DFT results

| Crystal | Space group | Theory | Remark | Result |
|---|---|---|---|---|
| KNiO2 | I-42d | r²SCAN | - | volume of the conventional unit cell (Z = 4) 235.8 Å³; volume per atom 14.74 Å³ |
| BiLiS2 | P2/m | PBE | - | volume of the conventional unit cell (8 atoms) 190.6 Å³ |
| Sb4Al4P3As5 | Cm | r2SCAN+D3(BJ)-ATM | - | volume of the conventional unit cell 836.3 Å³; number of formula units Z 2 |
| Ce4Te3SeF4 | I4mm | SevenNet-0 (machine-learned potential) | - | volume of the conventional unit cell 541.2 Å³; number of formula units Z 2 |
| AgYLaCa | P4mm | LDA | - | volume of the conventional unit cell (Z = 1) 111.8 Å³; volume per atom 27.95 Å³ |
| ZrB12 | Fm-3m | r²SCAN | - | volume of the conventional unit cell (Z = 4) 404.0 Å³ |
| TaBa2TlO6 | I4/m | r2SCANh | - | volume of the conventional unit cell (20 atoms) 296.4 Å³ |
| TiWHf2O8 | Imm2 | r²SCAN | - | volume of the conventional unit cell 282.0 Å³; number of formula units Z 2 |
| U2PS | R-3m | r²SCAN | - | volume of the conventional unit cell (hexagonal axes, Z = 3) 269.9 Å³ |
| PdCo5Fe6 | Pmmm | PBEsol | - | volume of the conventional unit cell (12 atoms) 136.6 Å³ |
| GaAg3Sc4 | Im-3m | r²SCAN | - | volume of the conventional unit cell 314.7 Å³; number of atoms in the cell 16 |
| Li2CaSnS4 | I-42m | r²SCAN | - | volume of the conventional unit cell 344.5 Å³; number of formula units Z 2; volume per atom 21.53 Å³ |
| Al3P2As | C222_1 | GFN1-xTB (tight binding) | - | volume of the conventional unit cell (Z = 4) 514.3 Å³ |
| 3R-CaSi2 | - | PET-OMat-S (machine-learned potential) | - | volume of the conventional unit cell (hexagonal axes) 203.7 Å³; number of atoms in the cell 9 |
| cubic perovskite TiBaO3 | - | rigid-ion Morse (force field) | - | volume of the conventional unit cell (Z = 1) 64.12 Å³ |
| Sn2PdTi6 | P-62m | HSE06 | - | volume of the conventional unit cell 160.1 Å³; number of formula units Z 1 |
| NbCrYO6 | Pc | r2SCAN+U | - | volume of the conventional unit cell (Z = 8) 830.9 Å³ |
| VTaP2O10 | P4mm | N12 | - | volume of the conventional unit cell (14 atoms) 162.7 Å³ |
| AuIn3 | C2/m | PET-MAD-S 1.6 (machine-learned potential) | doubtful: it relaxed to a cell whose proportions differ from the given one's by over 8% | volume of the conventional unit cell 197.9 Å³; number of atoms in the cell 8; volume per atom 24.73 Å³ |
| Sr2Ni4Si3Ge | Amm2 | PBEsol | - | volume of the conventional unit cell 328.8 Å³; number of formula units Z 2 |
| SnSb2O7 | C2221 | r2SCAN+rVV10 | - | volume of the conventional unit cell (Z = 4) 468.8 Å³ |
| CSe2 | R-3c | r2SCAN+rVV10 | - | volume of the conventional unit cell (hexagonal axes, Z = 24) 2075 Å³; volume per atom 28.82 Å³ |
| C12H14FeN4O6 | P-1 | r2SCAN+rVV10 | - | volume of the conventional unit cell (Z = 1) 340.4 Å³ |
| GaNa2F5 | P4/mmm | PBEsol+D3(BJ) | - | volume of the conventional unit cell 114.4 Å³; number of atoms in the cell 8 |
| Zr6CSb | R-3 | HISS+SOC | - | volume of the conventional unit cell (hexagonal axes) 500.1 Å³; number of formula units Z 3; volume per atom 20.84 Å³ |
| CdMgRbCsP2 | Pmm2 | r2SCAN+D4+SOC | - | volume of the conventional unit cell 168.4 Å³; number of formula units Z 1 |
| rock salt YAs | Fm-3m | LDA | - | volume of the conventional unit cell 185.0 Å³; number of atoms in the cell 8 |
| HfGe2SiO8 | Pm | MACE-MPA-0 (machine-learned potential) | - | volume of the conventional unit cell (12 atoms) 119.4 Å³ |
| InIrMg | P4_2/mmc | r²SCAN | - | volume of the conventional unit cell 122.4 Å³; number of atoms in the cell 6 |
| PbSi5Ge6 | P-4m2 | GFN1-xTB (tight binding) | - | volume of the conventional unit cell 293.5 Å³; number of formula units Z 1 |
| Rb3Bi | P63/mmc | PBE | - | volume of the conventional unit cell (8 atoms) 428.7 Å³ |
| Ta4TiHf3Si4 | Amm2 | r²SCAN | - | volume of the conventional unit cell 418.7 Å³; number of atoms in the cell 24; volume per atom 17.45 Å³ |